## Cs₂Ni₃S₄ (space group P6₃/mmc, no. 194), free holes
r2SCAN+SOC results
remark: The undoped crystal's own electrons and holes change the coefficient by 10 μV/K or more up to 10¹⁹ per cm³ at 900 K, and the second set's often at heavier doping and lower temperature too. Those values, of which some even have their sign reversed, hang on the gap, and on giving electrons and holes the same relaxation time. r2SCAN usually makes a gap too narrow
Seebeck coefficient at 900 K (doping 1e+18 per cm³): -380 μV/K
Seebeck coefficient at 900 K (doping 1e+19 per cm³): 434 μV/K
Seebeck coefficient at 900 K (doping 1e+20 per cm³): 394 μV/K
Seebeck coefficient at 900 K (doping 1e+21 per cm³): 198 μV/K

## SrPtO₃ (space group Cmcm, no. 63), free holes
HSE06+SOC results
Seebeck coefficient at 900 K (doping 1e+18 per cm³): 839 μV/K
Seebeck coefficient at 900 K (doping 1e+19 per cm³): 641 μV/K
Seebeck coefficient at 900 K (doping 1e+20 per cm³): 442 μV/K
Seebeck coefficient at 900 K (doping 1e+21 per cm³): 242 μV/K

## MgInGaSe4 (space group I-4), electrons
r2SCAN+SOC results
Seebeck coefficient at 900 K (doping 1e+18 per cm³): -445 μV/K
Seebeck coefficient at 900 K (doping 1e+19 per cm³): -253 μV/K
Seebeck coefficient at 900 K (doping 1e+20 per cm³): -99 μV/K

## Ba2BiSbO6 (space group Fm-3m), electrons
HSE06+SOC results
Seebeck coefficient at 900 K (doping 1e+18 per cm³): -640 μV/K
Seebeck coefficient at 900 K (doping 1e+19 per cm³): -442 μV/K
Seebeck coefficient at 900 K (doping 1e+20 per cm³): -251 μV/K
Seebeck coefficient at 900 K (doping 1e+21 per cm³): -96 μV/K

## Ba₅SrTe₆ (space group C2/m, no. 12), conduction electrons
r2SCAN+SOC results
Seebeck coefficient at 900 K (doping 1e+18 per cm³): -628 μV/K
Seebeck coefficient at 900 K (doping 1e+19 per cm³): -430 μV/K
Seebeck coefficient at 900 K (doping 1e+20 per cm³): -237 μV/K
Seebeck coefficient at 900 K (doping 1e+21 per cm³): -82 μV/K

## Hg₃SiS₂F₆ (space group P3̄m1, no. 164), conduction electrons
HSE06+SOC results
Seebeck coefficient at 900 K (doping 1e+18 per cm³): -588 μV/K
Seebeck coefficient at 900 K (doping 1e+19 per cm³): -390 μV/K
Seebeck coefficient at 900 K (doping 1e+20 per cm³): -200 μV/K
Seebeck coefficient at 900 K (doping 1e+21 per cm³): -59 μV/K

## KC3O5N4H (space group P-1), holes
r2SCAN+SOC results
remark: The holes are so heavy that they may hop rather than move in bands, which the calculation assumes
Seebeck coefficient at 900 K (doping 1e+18 per cm³): 837 μV/K
Seebeck coefficient at 900 K (doping 1e+19 per cm³): 638 μV/K
Seebeck coefficient at 900 K (doping 1e+20 per cm³): 440 μV/K
Seebeck coefficient at 900 K (doping 1e+21 per cm³): 239 μV/K

## CsCl-type silver fluoride, conduction electrons
HSE06+SOC results
Seebeck coefficient at 900 K (doping 1e+18 per cm³): -500 μV/K
Seebeck coefficient at 900 K (doping 1e+19 per cm³): -308 μV/K
Seebeck coefficient at 900 K (doping 1e+20 per cm³): -131 μV/K

## Mg2TiIr5B2 (space group P4/mbm), holes
r2SCAN+SOC results
remark: The undoped crystal's own electrons and holes change the coefficient by 10 μV/K or more up to 10²¹ per cm³ at 300 K, up to 10²¹ at 600 K and up to 10²¹ at 900 K, and the second set's often at heavier doping and lower temperature too. Those values hang on the overlap, and on giving electrons and holes the same relaxation time. r2SCAN can close a real gap
Seebeck coefficient at 900 K (doping 1e+18 per cm³): 16 μV/K
Seebeck coefficient at 900 K (doping 1e+19 per cm³): 16 μV/K
Seebeck coefficient at 900 K (doping 1e+20 per cm³): 16 μV/K
Seebeck coefficient at 900 K (doping 1e+21 per cm³): 17 μV/K

## AgAlS2 (space group R-3m), holes
HSE06+SOC results
Seebeck coefficient at 900 K (doping 1e+18 per cm³): 758 μV/K
Seebeck coefficient at 900 K (doping 1e+19 per cm³): 560 μV/K
Seebeck coefficient at 900 K (doping 1e+20 per cm³): 362 μV/K
Seebeck coefficient at 900 K (doping 1e+21 per cm³): 175 μV/K

## AgMgAlF₆ (space group P3̄1c, no. 163), free holes
HSE06+SOC results
remark: The holes are so heavy that they may hop rather than move in bands, which the calculation assumes
Seebeck coefficient at 900 K (doping 1e+18 per cm³): 873 μV/K
Seebeck coefficient at 900 K (doping 1e+19 per cm³): 674 μV/K
Seebeck coefficient at 900 K (doping 1e+20 per cm³): 476 μV/K
Seebeck coefficient at 900 K (doping 1e+21 per cm³): 276 μV/K

## Ba₃MoO₆ (space group R3̄, no. 148), free holes
r2SCAN+SOC results
remark: The holes are so heavy that they may hop rather than move in bands, which the calculation assumes
Seebeck coefficient at 900 K (doping 1e+18 per cm³): 880 μV/K
Seebeck coefficient at 900 K (doping 1e+19 per cm³): 681 μV/K
Seebeck coefficient at 900 K (doping 1e+20 per cm³): 483 μV/K
Seebeck coefficient at 900 K (doping 1e+21 per cm³): 285 μV/K